Simulation summary

Crystal	Symmetry	System	Functional	Lowest optical phonon frequency at Γ (imaginary shown as negative) [cm^-1]
Mg<sub>2</sub>Ni<sub>4</sub>AsP<sub>3</sub>	Amm2, No. 38	+1.8% [100]/[001] shear strain	DFT-r2SCAN	79.75